DFT results

Calculations on N on O's site next to Ti on Hf's site in monoclinic HfO2 in P21/c with PBE0 yield a charge-state transition level (3+/2+) referenced to the VBM of 2.09 eV, a charge-state transition level (2+/1-) referenced to the VBM of 2.29 eV, a charge-state transition level (1-/2-) referenced to the VBM of 4.63 eV and a charge-state transition level (2-/3-) referenced to the VBM of 6.00 eV.
Calculations on Sn on Zn's site in Zn2SnSiP4 in I-4 (site 2a at 0 0 0) with HSE06 yield a charge-state transition level (2+/1+) referenced to the VBM of 1.55 eV, a charge-state transition level (2+/1+) under the CBM of 0.40 eV, a charge-state transition level (1+/0) referenced to the VBM of 1.62 eV and a charge-state transition level (1+/0) under the CBM of 0.32 eV.
With r2SCAN+rVV10 with HSE06 band edges, we obtain for In_Li in monoclinic Li₂In₂SiSe₆ in #9 (Wyckoff position 4a (0.21, 0.3, 0.67)) (remark: further charges may be stable) a charge-state transition level (2+/1+) referenced to the VBM of 1.49 eV, a charge-state transition level (2+/1+) under the CBM of 0.97 eV, a charge-state transition level (1+/0) referenced to the VBM of 1.65 eV and a charge-state transition level (1+/0) under the CBM of 0.81 eV.
With HSE06, we obtain for Sb on Al's site in Al4Sb3As in P-43m (remark: further charges may be stable) a charge-state transition level (2+/1+) referenced to the VBM of 0.55 eV, a charge-state transition level (2+/1+) under the CBM of 0.89 eV, a charge-state transition level (1+/0) referenced to the VBM of 0.94 eV and a charge-state transition level (1+/0) under the CBM of 0.50 eV.
Calculations on a vanadium-for-Mg substitution in orthorhombic SrMgGe in #62 with r2SCAN with HSE06 band edges yield a charge-state transition level (1+/0) referenced to the VBM of 0.00 eV, a charge-state transition level (1+/0) under the CBM of 0.39 eV, a charge-state transition level (0/1-) referenced to the VBM of 0.38 eV and a charge-state transition level (0/1-) under the CBM of 0.01 eV.
With DD-RSH-CAM, we obtain for Cd vacancy in CdAlSbTe in R3m (remark: further charges may be stable) a charge-state transition level (1-/2-) referenced to the VBM of 0.83 eV and a charge-state transition level (1-/2-) under the CBM of 1.15 eV.
With r2SCAN with HSE06 band edges, we obtain for Vac_Cu in monoclinic Cu₂CdGeSe₃S in #8 a charge-state transition level (0/1-) referenced to the VBM of 0.04 eV and a charge-state transition level (0/1-) under the CBM of 0.98 eV.
Calculations on Vac_Zn in orthorhombic Dy₂ZnS₄ in #62 with r2SCAN with HSE06 band edges (remark: 4f levels left out) yield a charge-state transition level (1-/2-) referenced to the VBM of 1.05 eV and a charge-state transition level (1-/2-) under the CBM of 2.27 eV.
Calculations on Rb vacancy in Rb2Mg5As4 in Cmcm with r2SCAN+rVV10 with HSE06 band edges (remark: further charges may be stable) yield a charge-state transition level (0/1-) referenced to the VBM of 0.27 eV and a charge-state transition level (0/1-) under the CBM of 1.83 eV.
Calculations on Ga_Al in a-Al₄₂.₈₆O₄₂.₈₆N₁₄.₂₉ (site average) with r2SCAN (remark: the same calculation in HSE06 failed its lab check in oxides; a learned potential made the glass) yield a charge-state transition level (1+/0) referenced to the VBM of 0.37 eV, a charge-state transition level (0/1-) referenced to the VBM of 4.09 eV, a charge-state transition level (1-/2-) referenced to the VBM of 2.46 eV and a charge-state transition level (0/2-) referenced to the VBM of 3.28 eV.
Calculations on Si_As in orthorhombic As₂O₅ (Wyckoff position 4a (0.12, 0.03, 0.28)) with DD-RSH-CAM (remark: further charges may be stable) yield a charge-state transition level (0/1-) referenced to the VBM of 2.33 eV and a charge-state transition level (0/1-) under the CBM of 3.59 eV.
Calculations on Ge_Sb in cubic NbFeSb in #216 with r2SCAN with HSE06 band edges yield a charge-state transition level (0/1-) referenced to the VBM of 0.01 eV and a charge-state transition level (0/1-) under the CBM of 1.25 eV.
With HSE06, we obtain for Liᵢ in monoclinic Bi₂P₄O₁₃ in #15 a charge-state transition level (1+/0) referenced to the VBM of 4.74 eV and a charge-state transition level (1+/0) under the CBM of 1.59 eV.
Calculations on Zr on La's site in La2CuGaSe5 in Cmc21 (site 4a at 0 0.12 0) with r2SCAN+rVV10 with HSE06 band edges (remark: further charges may be stable) yield a charge-state transition level (1+/0) referenced to the VBM of 1.27 eV and a charge-state transition level (1+/0) under the CBM of 0.13 eV.
Calculations on Y_Zr in polar orthorhombic ZrO₂ with r2SCAN with HSE06 band edges yield a charge-state transition level (0/1-) referenced to the VBM of 0.73 eV and a charge-state transition level (0/1-) under the CBM of 4.76 eV.
Calculations on S_Zn in 4H-ZnS (2b position, fractional coordinates 1/3, 2/3, 0.25) with r2SCAN with HSE06 band edges yield a charge-state transition level (1-/2-) referenced to the VBM of 2.34 eV and a charge-state transition level (1-/2-) under the CBM of 1.06 eV.
Calculations on O vacancy in Li2Mg2(SO4)3 in Pbcn (site 8d at 0.18 0.17 0.74) with HSE06 (remark: further charges may be stable) yield a charge-state transition level (2+/1+) referenced to the VBM of 1.58 eV, a charge-state transition level (2+/1+) under the CBM of 6.19 eV, a charge-state transition level (1+/0) referenced to the VBM of 1.60 eV and a charge-state transition level (1+/0) under the CBM of 6.17 eV.
Calculations on the B_Si-B_Si complex in hafnon (HfSiO₄) with r2SCAN (remark: the host may rearrange around B_Si–B_Si(+1); a lower state of B_Si–B_Si(+1) may be missing) yield a charge-state transition level (1+/2-) referenced to the VBM of 0.74 eV.
With r2SCAN with HSE06 band edges, we obtain for Ti_Al in monoclinic Al₄TiO₈ in #12 (lattice site 4i, frac. coords [0.24, 0, 0.63]) (remark: further charges may be stable; Its formation energy is below zero at every Fermi level, so either the crystal takes up this defect in bulk, or a competing phase that would limit it isn't listed) a charge-state transition level (1+/0) referenced to the VBM of 3.25 eV and a charge-state transition level (1+/0) under the CBM of 0.92 eV.
With DD-RSH-CAM, we obtain for Zr on La's site in TlLaGeSe4 in Pbca a charge-state transition level (1+/0) referenced to the VBM of 1.66 eV, a charge-state transition level (1+/0) under the CBM of 0.55 eV, a charge-state transition level (0/1-) referenced to the VBM of 1.89 eV and a charge-state transition level (0/1-) under the CBM of 0.32 eV.
Calculations on S vacancy in La3CuSiS7 in P63 (site 6c at 0.12 0.59 0.28) with DD-RSH-CAM (remark: further charges may be stable) yield a charge-state transition level (2+/0) referenced to the VBM of 1.74 eV and a charge-state transition level (2+/0) under the CBM of 1.31 eV.
Calculations on Sn_Cu in stannite-type Cu₂CdSnTe₄ with r2SCAN+rVV10 with HSE06 band edges (remark: further charges may be stable) yield a charge-state transition level (2+/1+) referenced to the VBM of 0.03 eV, a charge-state transition level (2+/1+) under the CBM of 0.67 eV, a charge-state transition level (1+/0) referenced to the VBM of 0.69 eV and a charge-state transition level (1+/0) under the CBM of 0.02 eV.
With HSE06, we obtain for Si_Mg in clinoenstatite (MgSiO₃) (on the 4e position, fractional coordinates 0.24, 0.01, 0.46) (remark: further charges may be stable) a charge-state transition level (2+/1+) referenced to the VBM of 4.09 eV, a charge-state transition level (2+/1+) under the CBM of 2.65 eV, a charge-state transition level (1+/0) referenced to the VBM of 4.42 eV and a charge-state transition level (1+/0) under the CBM of 2.31 eV.
With r2SCAN, we obtain for the Y_Ca-Vac_Ca complex in cubic CaF₂ in #225 (remark: the host may rearrange around Y_Ca–v_Ca(-3); at or just beyond a band edge in HSE06) a charge-state transition level (1-/3-) referenced to the VBM of 8.42 eV.
With HSE06, we obtain for Vac_O in cubic Ba₂TiSnO₆ in #225 a charge-state transition level (2+/0) referenced to the VBM of 2.63 eV and a charge-state transition level (2+/0) under the CBM of 1.86 eV.
With HSE06, we obtain for Vac_Si in monoclinic SiSe₂ in #14 (on the 4e position, fractional coordinates 0.36, 0.2, 0.36) (remark: further charges may be stable) a charge-state transition level (2+/0) referenced to the VBM of 0.59 eV, a charge-state transition level (2+/0) under the CBM of 2.65 eV, a charge-state transition level (0/1-) referenced to the VBM of 1.89 eV, a charge-state transition level (0/1-) under the CBM of 1.36 eV, a charge-state transition level (1-/2-) referenced to the VBM of 1.93 eV and a charge-state transition level (1-/2-) under the CBM of 1.32 eV.
Calculations on F_S in monoclinic AgZnGaS₃ in #8 (Wyckoff position 2a (0.5, 0, 0.7)) with r2SCAN with HSE06 band edges yield a charge-state transition level (1+/1-) referenced to the VBM of 1.53 eV and a charge-state transition level (1+/1-) under the CBM of 0.40 eV.
Calculations on the F_O-Mg_Ga complex in monoclinic Ga₂O₃ with HSE06 yield a charge-state transition level (1+/0) referenced to the VBM of 0.48 eV and a charge-state transition level (1+/0) under the CBM of 3.70 eV.
Calculations on C_N in γ-Si₃N₄ with r2SCAN with HSE06 band edges yield a charge-state transition level (0/1-) referenced to the VBM of 1.85 eV and a charge-state transition level (0/1-) under the CBM of 2.90 eV.
With HSE06, we obtain for Zn_S in orthorhombic Sr₂ZnS₃ in #62 (4c site (0.01, 0.25, 0.4)) a charge-state transition level (1-/2-) referenced to the VBM of 2.93 eV and a charge-state transition level (1-/2-) under the CBM of 0.45 eV.
Calculations on Vac_O in monoclinic Sr₂Bi₂O₅ in #11 (4f site at (0.17, 0.51, 0.41)) with HSE06 (remark: further charges may be stable) yield a charge-state transition level (2+/1+) referenced to the VBM of 1.59 eV, a charge-state transition level (2+/1+) under the CBM of 1.62 eV, a charge-state transition level (1+/0) referenced to the VBM of 1.95 eV and a charge-state transition level (1+/0) under the CBM of 1.26 eV.
Calculations on Cu vacancy in Cu3GaAl2Se6 in C2 (site 2b at 0 0.25 0.5) with DD-RSH-CAM yield a charge-state transition level (0/1-) referenced to the VBM of 0.08 eV and a charge-state transition level (0/1-) under the CBM of 2.51 eV.